Calculated properties

formula & symmetry & theory & remark & result \\
\hline
orthorhombic SnO & Pbcm, No. 57 & DFT (LDA) & - & unit-cell volume 134.6 Å³; number of atoms in the cell 8 \\
Ga2Al2As3Sb & Cmm2 & MACE-MPA-0 (machine-learned potential) & - & cell volume 399.5 Å³; number of formula units Z 2 \\
tetragonal MoZr2Li & P4/mmm, No. 123 & DFT (r2SCAN) & - & cell volume (Z = 1) 81.16 Å³ \\
Cr3Si-type Nb3Sb & - & SevenNet-0 (machine-learned potential) & - & unit-cell volume 149.9 Å³; number of formula units Z 2; volume per atom 18.74 Å³ \\
orthorhombic TaNd3O7 & Cmcm, No. 63 & DFT (r2SCAN) & - & unit-cell volume (44 atoms) 631.4 Å³; volume per atom 14.35 Å³ \\
BiFeO3 & R3c & DFT (PBEsol) & not the ground state & volume of the conventional unit cell (hexagonal axes) 345.5 Å³; number of atoms in the cell 30; volume per atom 11.52 Å³ \\
tetragonal CdCuAgSiS4 & I-4, No. 82 & hybrid DFT (HSE06) & - & volume of the unit cell (16 atoms) 333.9 Å³; volume per atom 20.87 Å³ \\
monoclinic Mo3Ta2Lu2Ca3O20 & P2/c, No. 13 & hybrid DFT (HSE06) & - & cell volume V (Z = 2) 754.8 Å³ \\
trigonal Ta2Fe4O9 & P-3c1, No. 165 & MACE-MPA-0 (machine-learned potential) & - & unit cell volume (30 atoms) 355.1 Å³ \\
CsRbAgBi & Amm2 & PET-MAD-S 1.6 (machine-learned potential) & - & unit cell volume (16 atoms) 669.6 Å³; volume per atom 41.85 Å³ \\
ScZr2Ti2 & P4/mbm & DFT (r2SCAN) & - & cell volume (10 atoms) 213.2 Å³ \\
zinc blende HgSe & F-43m, No. 216 & r²SCANh & - & conventional cell volume (8 atoms) 234.2 Å³ \\
monoclinic LaCN2F & P2_1/m, No. 11 & DFT (r2SCAN) & - & volume of the unit cell 134.8 Å³; number of formula units Z 2 \\
AlBNP & P-6m2 & vdW-DF-C09 & - & volume of the conventional unit cell (4 atoms) 56.44 Å³ \\
tetragonal In3Na2Cs3Br12 & P-4m2, No. 115 & DFT (r2SCAN) & - & volume of the conventional unit cell 687.0 Å³; number of formula units Z 1; volume per atom 34.35 Å³ \\
tetragonal Zn3Sr2As2O2 & I4/mmm, No. 139 & DFT (r2SCAN) & - & cell volume V (18 atoms) 316.1 Å³ \\